Computed values

When CrMoN$_{2}$ (P6$_{3}$/mmc, hexagonal) is calculated with r2SCAN meta-GGA, the convex hull distance ΔE$_{hull}$ is 66 meV atom⁻¹, the atomisation energy per atom is 5.31 eV atom⁻¹, the density of states at the Fermi level is 0.35 per eV per atom, the γ$_{band}$ is 3.36 mJ/(mol K²) and the mass per unit volume is 7.67 g/cm^3.

We ran r2SCAN meta-GGA on Cu$_{7}$Ag (P4/mmm, tetragonal) and found that its constant-volume heat capacity (Cv, 50 K) is 55.2 J/(mol K), its constant-volume heat capacity (Cv, 100 K) is 130.4 J/(mol K), its constant-volume heat capacity (Cv, 200 K) is 177.6 J/(mol K), its constant-volume heat capacity (Cv, 298 K) is 188.8 J/(mol K), its constant-volume heat capacity (Cv, 600 K) is 196.8 J/(mol K) and its constant-volume heat capacity (Cv, 1000 K) is 198.4 J/(mol K).

When Sc4RhCo2Hg (R-3m) (+2.4% biaxial strain in the (0001) plane, other dimensions held) is calculated with PBEsol+DMFT, the Sommerfeld coefficient is 18.368 mJ/(mol K²).

We ran r2SCAN, harmonic on Ti5Be2B8 (Amm2) (element: Ti) and found that its ratio of the frequencies just above and just below the lowest phonon gap in r2SCAN (1 for a gapless spectrum) is 1.12, its r2SCAN zero-point vibrational energy is 97.7 meV atom⁻¹, its S$_{vib}$(298 K, r2SCAN) is 153 J/(mol K), its average vibrational frequency of Ti (r2SCAN) is 299 1/cm, its r²SCAN average force constant of titanium is 269 N/m and its square root of the one-axis MSD of titanium atoms at 0 K calculated with the r²SCAN functional is 0.0354 Å.

We ran PBEsol+DMFT on VSnPt$_{2}$Se$_{8}$ (C2/m, monoclinic) and found that its Sommerfeld coefficient is 47.48 mJ/(mol K²).

When YPtGe (Pnma, orthorhombic) is calculated with r2SCAN meta-GGA, the constant-volume heat capacity (Cv, 50 K) is 29.4 J/(mol K), the constant-volume heat capacity (Cv, 100 K) is 54.9 J/(mol K), the constant-volume heat capacity (Cv, 200 K) is 68.7 J/(mol K), the constant-volume heat capacity (Cv, 298 K) is 72.0 J/(mol K), the constant-volume heat capacity (Cv, 600 K) is 74.1 J/(mol K) and the constant-volume heat capacity (Cv, 1000 K) is 74.7 J/(mol K).

When ordered SrNi$_{2}$Sn$_{0.5}$Ge$_{1.5}$ (P$\bar{4}$m2, tetragonal) is calculated with r2SCAN meta-GGA, the convex hull distance ΔE$_{hull}$ is 64 meV atom⁻¹, the atomisation energy per atom is 4.16 eV atom⁻¹, the density of states at the Fermi level is 0.56 per eV per atom, the γ$_{band}$ is 6.65 mJ/(mol K²), the mass per unit volume is 6.87 g/cm^3 and the DFT+SOC formation energy is -0.449 eV atom⁻¹.

When Ti$_{4}$Ni$_{5}$Zn (P4/mmm, tetragonal) is calculated with r2SCAN meta-GGA, the convex hull distance ΔE$_{hull}$ is 70 meV atom⁻¹, the atomisation energy per atom is 4.69 eV atom⁻¹, the density of states at the Fermi level is 1.08 per eV per atom, the γ$_{band}$ is 25.5 mJ/(mol K²) and the mass per unit volume is 7.03 g/cm^3.

When HfCu$_{2}$Ag (Fm$\bar{3}$m, cubic) is calculated with r2SCAN meta-GGA, the convex hull distance ΔE$_{hull}$ is 104 meV atom⁻¹, the atomisation energy per atom is 4.29 eV atom⁻¹, the density of states at the Fermi level is 0.55 per eV per atom, the γ$_{band}$ is 5.16 mJ/(mol K²), the mass per unit volume is 11.35 g/cm^3 and the DFT+SOC formation energy is -0.039 eV atom⁻¹.

When Co2In (P63/mmc) is calculated with PBEsol+DMFT, the Sommerfeld coefficient is 162.15 mJ/(mol K²).

When Sc$_{4}$Mo$_{2}$Sn$_{3}$C$_{3}$ (C2/c, monoclinic) is calculated with r2SCAN meta-GGA, the convex hull distance ΔE$_{hull}$ is 0.0 meV atom⁻¹, the atomisation energy per atom is 5.61 eV atom⁻¹, the density of states at the Fermi level is 0.23 per eV per atom, the γ$_{band}$ is 6.6 mJ/(mol K²), the mass per unit volume is 6.42 g/cm^3 and the DFT+SOC formation energy is -0.614 eV atom⁻¹.

We ran r2SCAN meta-GGA on ordered Sr$_{0.25}$Ca$_{0.75}$Rh$_{2}$ (R3m, rhombohedral) and found that its convex hull distance ΔE$_{hull}$ is 12 meV atom⁻¹, its atomisation energy per atom is 4.69 eV atom⁻¹, its density of states at the Fermi level is 0.78 per eV per atom, its γ$_{band}$ is 5.52 mJ/(mol K²) and its mass per unit volume is 7.95 g/cm^3.

When Hf$_{7}$B$_{6}$CN$_{2}$ (Cmmm, orthorhombic) is calculated with r2SCAN meta-GGA, the convex hull distance ΔE$_{hull}$ is 47 meV atom⁻¹, the atomisation energy per atom is 7.38 eV atom⁻¹, the density of states at the Fermi level is 0.26 per eV per atom, the γ$_{band}$ is 9.8 mJ/(mol K²), the mass per unit volume is 12.32 g/cm^3 and the DFT+SOC formation energy is -1.203 eV atom⁻¹.

We ran r2SCAN meta-GGA on Co$_{2}$Sb$_{3}$Te (Pm, monoclinic) and found that its convex hull distance ΔE$_{hull}$ is 18 meV atom⁻¹, its atomisation energy per atom is 3.36 eV atom⁻¹, its density of states at the Fermi level is 0.24 per eV per atom, its γ$_{band}$ is 3.36 mJ/(mol K²), its mass per unit volume is 8.23 g/cm^3 and its DFT+SOC formation energy is -0.131 eV atom⁻¹.

When gallium antimonate (GaSbO4) (P2$_{1}$/c, monoclinic) is calculated with r2SCAN meta-GGA, the constant-volume heat capacity (Cv, 50 K) is 10.2 J/(mol K), the constant-volume heat capacity (Cv, 100 K) is 37.8 J/(mol K), the constant-volume heat capacity (Cv, 200 K) is 81.6 J/(mol K), the constant-volume heat capacity (Cv, 298 K) is 107.4 J/(mol K), the constant-volume heat capacity (Cv, 600 K) is 136.2 J/(mol K) and the constant-volume heat capacity (Cv, 1000 K) is 144.6 J/(mol K).

When Co$_{2}$Ga$_{2}$Ge (P$\bar{3}$m1, trigonal) (+2% biaxial strain in the (0001) plane) is calculated with PBEsol+DMFT, the Sommerfeld coefficient is 10.845 mJ/(mol K²).

When MnPdGa$_{2}$ (P4/mmm, tetragonal) is calculated with r2SCAN meta-GGA, the convex hull distance ΔE$_{hull}$ is 64 meV atom⁻¹, the atomisation energy per atom is 3.63 eV atom⁻¹, the density of states at the Fermi level is 0.31 per eV per atom, the γ$_{band}$ is 2.88 mJ/(mol K²) and the mass per unit volume is 8.71 g/cm^3.

We ran PBEsol+DMFT on VTiNbS$_{6}$ (Cm, monoclinic) (-1.5% uniaxial strain along [010]) and found that its Sommerfeld coefficient is 23.031 mJ/(mol K²).

We ran r2SCAN+rVV10 on KAgAmTe$_{3}$ (Cmcm, orthorhombic) and found that its convex hull distance ΔE$_{hull}$ is 54 meV atom⁻¹, its atomisation energy per atom is 3.31 eV atom⁻¹, its density of states at the Fermi level is 0.51 per eV per atom, its γ$_{band}$ is 7.20 mJ/(mol K²), its mass per unit volume is 6.57 g/cm^3 and its DFT+SOC formation energy is -0.969 eV atom⁻¹.

We ran r2SCAN meta-GGA on a-Fe–Mo–P (83 at.% Fe, 5 at.% Mo and 12 at.% P) (remark: a learned potential made the glass) and found that its phonon entropy S$_{ph}$ (T = 300 K) is 3.49 k_B per atom and its ZPVE is 38.4 meV atom⁻¹.

We ran PBEsol+DMFT on ZrRu2N3 (P4/mmm) and found that its Sommerfeld coefficient is 17.358 mJ/(mol K²).

We ran r2SCAN+U on CaMg$_{30}$VO$_{32}$ (P4/mmm, tetragonal) and found that its phonon entropy at 50 K is 6 J/(mol K), its phonon entropy at 100 K is 90 J/(mol K), its phonon entropy at 200 K is 474 J/(mol K), its phonon entropy at 298 K is 890 J/(mol K), its phonon entropy at 600 K is 1837 J/(mol K) and its phonon entropy at 1000 K is 2611 J/(mol K).

We ran r2SCAN meta-GGA on SrCa2LaIr (P4/mmm) and found that its convex hull distance ΔE$_{hull}$ is 28 meV atom⁻¹, its atomisation energy per atom is 3.73 eV atom⁻¹, its density of states at the Fermi level is 0.71 per eV per atom, its γ$_{band}$ is 8.35 mJ/(mol K²), its mass per unit volume is 4.48 g/cm^3 and its DFT+SOC formation energy is -0.302 eV atom⁻¹.

We ran PBEsol+DMFT on Ni3Pt5Si4 (I-42m) (I-42m order with 75% unlike pairs) and found that its Sommerfeld coefficient is 14.06 mJ/(mol K²).

When La$_{2}$MgRh$_{2}$ (P4/mbm, tetragonal) is calculated with r2SCAN meta-GGA, the convex hull distance ΔE$_{hull}$ is 69 meV atom⁻¹, the atomisation energy per atom is 4.72 eV atom⁻¹, the density of states at the Fermi level is 0.29 per eV per atom, the γ$_{band}$ is 3.40 mJ/(mol K²) and the mass per unit volume is 7.16 g/cm^3.

We ran r2SCAN meta-GGA on VFeGaC (P$\bar{3}$m1, trigonal) and found that its convex hull distance ΔE$_{hull}$ is 129 meV atom⁻¹, its atomisation energy per atom is 5.18 eV atom⁻¹, its density of states at the Fermi level is 0.40 per eV per atom, its γ$_{band}$ is 3.80 mJ/(mol K²) and its mass per unit volume is 6.97 g/cm^3.

We ran r2SCAN meta-GGA on Pd$_{2}$AuGa (P4/mmm, tetragonal) and found that its convex hull distance ΔE$_{hull}$ is 50 meV atom⁻¹, its atomisation energy per atom is 4.05 eV atom⁻¹, its density of states at the Fermi level is 0.13 per eV per atom, its γ$_{band}$ is 1.20 mJ/(mol K²), its mass per unit volume is 12.98 g/cm^3 and its DFT+SOC formation energy is -0.439 eV atom⁻¹.

When glassy La-Hf-O-N (cation ratio La:Hf = 92:8, N/(N+O) = 0.08) is calculated with r2SCAN+rVV10 (remark: a learned potential made the glass), the phonon entropy S$_{ph}$ (T = 300 K) is 3.26 k_B per atom and the ZPVE is 47.8 meV atom⁻¹.

When AgLa4N2 (Cmcm) is calculated with r2SCAN meta-GGA, the convex hull distance ΔE$_{hull}$ is 94 meV atom⁻¹, the atomisation energy per atom is 4.91 eV atom⁻¹, the density of states at the Fermi level is 0.65 per eV per atom, the γ$_{band}$ is 10.71 mJ/(mol K²) and the mass per unit volume is 6.79 g/cm^3.

We ran PET-MAD, harmonic, at constant volume, on a structure that the potential relaxed and DFT didn't on Sc2SbTe5 (C2/m) and found that its MLIP harmonic C$_{V}$(298 K) is 193.6 J/(mol K).

When V$_{2}$NbMoTe$_{8}$ (Pmm2, orthorhombic) is calculated with PBEsol+DMFT, the Sommerfeld coefficient is 57.49 mJ/(mol K²).

We ran r2SCAN+rVV10 on LaY$_{2}$Sb$_{3}$ (P$\bar{3}$m1, trigonal) and found that its convex hull distance ΔE$_{hull}$ is 7 meV atom⁻¹, its atomisation energy per atom is 4.99 eV atom⁻¹, its density of states at the Fermi level is 0.11 per eV per atom, its γ$_{band}$ is 1.50 mJ/(mol K²), its mass per unit volume is 6.04 g/cm^3 and its DFT+SOC formation energy is -1.439 eV atom⁻¹.